Cm2Cu2I in P-6m2 was studied in r²SCAN+rVV10, where its ΔE_hull equals 0.0 meV/atom, its atomisation energy per atom equals 4.17 eV atom⁻¹, its density of states at the Fermi level equals 0.44 per eV per atom, its bare Sommerfeld coefficient equals 1.25 ×10⁻⁴ k_B/K per atom, its ρ_calc equals 9.98 g/cm^3 and its total magnetic moment equals 0.00 μB per formula unit.

Within r2SCAN, MgNi5Sb in P4/mmm is found to have a ΔE_hull of 163 meV/atom, an atomisation energy per atom of 3.96 eV atom⁻¹, a density of states at the Fermi level of 0.62 per eV per atom, a bare Sommerfeld coefficient of 10.29 mJ/(mol K²), a ρ_calc of 7.82 g/cm^3 and a SOC-corrected formation energy of -0.024 eV atom⁻¹.

Within r2SCAN, ordered Ta2Ge0.5Si0.5 in P4/mcc is found to have a ΔE_hull of 36 meV/atom, an atomisation energy per atom of 7.21 eV atom⁻¹, a density of states at the Fermi level of 0.55 per eV per atom, a bare Sommerfeld coefficient of 3.87 mJ/(mol K²), a ρ_calc of 13.94 g/cm^3 and a SOC-corrected formation energy of -0.497 eV atom⁻¹.

Cu2CrBr6 in C2/c was studied in r²SCAN+U+rVV10, where its ΔE_hull equals 62 meV/atom, its density of states at the Fermi level equals 0.18 per eV per atom, its bare Sommerfeld coefficient equals 3.69 mJ/(mol K²) and its ρ_calc equals 4.72 g/cm^3.

Within r2SCAN, CeAs2P3 in P21/m is found to have a ΔE_hull of 12 meV/atom, an atomisation energy per atom of 3.92 eV atom⁻¹, a density of states at the Fermi level of 0.04 per eV per atom, a bare Sommerfeld coefficient of 0.60 mJ/(mol K²) and a ρ_calc of 4.84 g/cm^3.

Th3Ni3Sn4 in I-43d was studied in r2SCAN, where its ΔE_hull equals 20 meV/atom, its atomisation energy per atom equals 5.12 eV atom⁻¹, its density of states at the Fermi level equals 1.08 per eV per atom, its bare Sommerfeld coefficient equals 25.4 mJ/(mol K²), its ρ_calc equals 9.94 g/cm^3 and its SOC-corrected formation energy equals -0.647 eV atom⁻¹.

Ni6Si2B in P-62m was studied in r2SCAN, where its ΔE_hull equals 0.0 meV/atom, its atomisation energy per atom equals 5.29 eV atom⁻¹, its density of states at the Fermi level equals 0.41 per eV per atom, its bare Sommerfeld coefficient equals 8.73 mJ/(mol K²) and its ρ_calc equals 7.73 g/cm^3.

Within r2SCAN, ZrRhPtZn in I-4m2 is found to have a ΔE_hull of 4 meV/atom, an atomisation energy per atom of 5.48 eV atom⁻¹, a density of states at the Fermi level of 0.29 per eV per atom, a bare Sommerfeld coefficient of 2.68 mJ/(mol K²), a ρ_calc of 11.96 g/cm^3 and a SOC-corrected formation energy of -0.898 eV atom⁻¹.

Fe4Au in I4/m was studied in r2SCAN, where its ΔE_hull equals 40 meV/atom, its atomisation energy per atom equals 4.38 eV atom⁻¹, its density of states at the Fermi level equals 0.61 per eV per atom, its bare Sommerfeld coefficient equals 7.20 mJ/(mol K²), its ρ_calc equals 10.66 g/cm^3 and its SOC-corrected formation energy equals 0.024 eV atom⁻¹.

Within r2SCAN, Ba3YbTa2O9 in P-3m1 is found to have a ΔE_hull of 0.0 meV/atom, an atomisation energy per atom of 6.65 eV atom⁻¹, a density of states at the Fermi level of 0.24 per eV per atom, a bare Sommerfeld coefficient of 8.4 mJ/(mol K²), a ρ_calc of 8.23 g/cm^3 and a SOC-corrected formation energy of -3.344 eV atom⁻¹.

Within r2SCAN, Ca8PtZn2 in Cm is found to have a ΔE_hull of 74 meV/atom, an atomisation energy per atom of 2.55 eV atom⁻¹, a density of states at the Fermi level of 0.76 per eV per atom, a bare Sommerfeld coefficient of 19.7 mJ/(mol K²), a ρ_calc of 2.97 g/cm^3 and a SOC-corrected formation energy of -0.247 eV atom⁻¹.

Within r2SCAN, LuNiPb in P-62m is found to have a ΔE_hull of 5 meV/atom, an atomisation energy per atom of 4.37 eV atom⁻¹, a density of states at the Fermi level of 0.34 per eV per atom, a bare Sommerfeld coefficient of 2.43 mJ/(mol K²), a ρ_calc of 12.34 g/cm^3 and a SOC-corrected formation energy of -0.446 eV atom⁻¹.

Within r2SCAN, MgPdAl in Imma is found to have a ΔE_hull of 19 meV/atom, an atomisation energy per atom of 3.78 eV atom⁻¹, a density of states at the Fermi level of 0.28 per eV per atom, a bare Sommerfeld coefficient of 1.95 mJ/(mol K²) and a ρ_calc of 5.28 g/cm^3.

InBi2 in P6/mmm was studied in r²SCAN+rVV10, where its ΔE_hull equals 101 meV/atom, its atomisation energy per atom equals 2.51 eV atom⁻¹, its density of states at the Fermi level equals 0.47 per eV per atom, its bare Sommerfeld coefficient equals 3.33 mJ/(mol K²), its ρ_calc equals 9.67 g/cm^3 and its SOC-corrected formation energy equals 0.080 eV atom⁻¹.

SrMg5Cu2 in Immm was studied in r2SCAN, where its ΔE_hull equals 46 meV/atom, its atomisation energy per atom equals 2.33 eV atom⁻¹, its density of states at the Fermi level equals 0.51 per eV per atom, its bare Sommerfeld coefficient equals 9.68 mJ/(mol K²) and its ρ_calc equals 3.08 g/cm^3.

Ti6AlGe3 in Cmcm was studied in r2SCAN, where its ΔE_hull equals 84 meV/atom, its atomisation energy per atom equals 4.94 eV atom⁻¹, its density of states at the Fermi level equals 0.72 per eV per atom, its bare Sommerfeld coefficient equals 17.0 mJ/(mol K²) and its ρ_calc equals 5.45 g/cm^3.

Within r2SCAN, LaFeCoP2 in I-4m2 is found to have a ΔE_hull of 36 meV/atom, an atomisation energy per atom of 4.97 eV atom⁻¹, a density of states at the Fermi level of 0.45 per eV per atom, a bare Sommerfeld coefficient of 5.30 mJ/(mol K²) and a ρ_calc of 6.63 g/cm^3.

Within r2SCAN, AgZn6Al3 in P-3m1 is found to have a ΔE_hull of 30 meV/atom, an atomisation energy per atom of 2.24 eV atom⁻¹, a density of states at the Fermi level of 0.25 per eV per atom, a bare Sommerfeld coefficient of 6.0 mJ/(mol K²) and a ρ_calc of 6.36 g/cm^3.

Within r2SCAN, YGa2Sn in P4/mmm is found to have a ΔE_hull of 97 meV/atom, an atomisation energy per atom of 3.75 eV atom⁻¹, a density of states at the Fermi level of 0.47 per eV per atom, a bare Sommerfeld coefficient of 4.44 mJ/(mol K²), a ρ_calc of 6.73 g/cm^3 and a SOC-corrected formation energy of -0.483 eV atom⁻¹.

Y2Ni2Si3 in Cmcm was studied in r2SCAN, where its ΔE_hull equals 77 meV/atom, its atomisation energy per atom equals 5.32 eV atom⁻¹, its density of states at the Fermi level equals 0.45 per eV per atom, its bare Sommerfeld coefficient equals 7.42 mJ/(mol K²) and its ρ_calc equals 5.47 g/cm^3.

Within r2SCAN, Pd12Cu6Ga in R-3 is found to have a ΔE_hull of 33 meV/atom, an atomisation energy per atom of 4.13 eV atom⁻¹, a density of states at the Fermi level of 0.65 per eV per atom, a bare Sommerfeld coefficient of 29.1 mJ/(mol K²) and a ρ_calc of 10.89 g/cm^3.

Ti4AsN2S in P-6m2 was studied in r2SCAN, where its ΔE_hull equals 48 meV/atom, its atomisation energy per atom equals 5.87 eV atom⁻¹, its density of states at the Fermi level equals 0.35 per eV per atom, its bare Sommerfeld coefficient equals 6.56 mJ/(mol K²) and its ρ_calc equals 5.43 g/cm^3.

Within r2SCAN, Nb3V in Cmcm is found to have a ΔE_hull of 58 meV/atom, an atomisation energy per atom of 5.96 eV atom⁻¹, a density of states at the Fermi level of 1.09 per eV per atom, a bare Sommerfeld coefficient of 10.28 mJ/(mol K²) and a ρ_calc of 7.98 g/cm^3. In experiments on Nb0.75V0.25 (alloy, Im-3m), the Sommerfeld coefficient is 7.65 mJ/(mol K²).

ScSnTe in P4/nmm was studied in r²SCAN+rVV10, where its ΔE_hull equals 83 meV/atom, its atomisation energy per atom equals 4.29 eV atom⁻¹, its density of states at the Fermi level equals 0.47 per eV per atom, its bare Sommerfeld coefficient equals 3.30 mJ/(mol K²), its ρ_calc equals 6.47 g/cm^3 and its SOC-corrected formation energy equals -0.895 eV atom⁻¹.

Within r2SCAN, Fe5Co6Zn in Immm is found to have a ΔE_hull of 7 meV/atom, an atomisation energy per atom of 4.62 eV atom⁻¹, a density of states at the Fermi level of 0.15 per eV per atom, a bare Sommerfeld coefficient of 4.2 mJ/(mol K²) and a ρ_calc of 8.49 g/cm^3.

Mg2Pt3Cu in Cmmm was studied in r2SCAN, where its ΔE_hull equals 0.0 meV/atom, its atomisation energy per atom equals 4.75 eV atom⁻¹, its density of states at the Fermi level equals 0.28 per eV per atom, its bare Sommerfeld coefficient equals 3.96 mJ/(mol K²), its ρ_calc equals 13.13 g/cm^3 and its SOC-corrected formation energy equals -0.662 eV atom⁻¹.

Within r2SCAN, Mn6Ru6Ga3Ge in R-3m is found to have a ΔE_hull of 0.0 meV/atom, an atomisation energy per atom of 4.68 eV atom⁻¹, a density of states at the Fermi level of 0.50 per eV per atom, a bare Sommerfeld coefficient of 19.0 mJ/(mol K²) and a ρ_calc of 9.42 g/cm^3.

Pd2Ga in P63/mmc was studied in r2SCAN, where its ΔE_hull equals 54 meV/atom, its atomisation energy per atom equals 4.27 eV atom⁻¹, its density of states at the Fermi level equals 0.23 per eV per atom, its bare Sommerfeld coefficient equals 1.62 mJ/(mol K²) and its ρ_calc equals 10.67 g/cm^3.

Within r2SCAN, Ni3Rh2Pt4 in C2/m is found to have a ΔE_hull of 37 meV/atom, an atomisation energy per atom of 5.35 eV atom⁻¹, a density of states at the Fermi level of 0.99 per eV per atom, a bare Sommerfeld coefficient of 20.88 mJ/(mol K²), a ρ_calc of 15.74 g/cm^3 and a SOC-corrected formation energy of -0.060 eV atom⁻¹.

Within r²SCAN+rVV10, BaGeP in Pmma is found to have a ΔE_hull of 123 meV/atom, an atomisation energy per atom of 4.05 eV atom⁻¹, a density of states at the Fermi level of 0.35 per eV per atom, a bare Sommerfeld coefficient of 2.46 mJ/(mol K²) and a ρ_calc of 4.74 g/cm^3.

La5Si2Bi in I4/mcm was studied in r2SCAN, where its ΔE_hull equals 16 meV/atom, its atomisation energy per atom equals 4.70 eV atom⁻¹, its density of states at the Fermi level equals 0.67 per eV per atom, its bare Sommerfeld coefficient equals 12.56 mJ/(mol K²), its ρ_calc equals 6.44 g/cm^3 and its SOC-corrected formation energy equals -0.776 eV atom⁻¹.

laitakarite (Bi4Se3) was studied in r²SCAN+rVV10, where its ΔE_hull equals 5 meV/atom, its atomisation energy per atom equals 2.92 eV atom⁻¹, its density of states at the Fermi level equals 0.04 per eV per atom, its bare Sommerfeld coefficient equals 0.77 mJ/(mol K²), its ρ_calc equals 8.30 g/cm^3 and its SOC-corrected formation energy equals -0.256 eV atom⁻¹.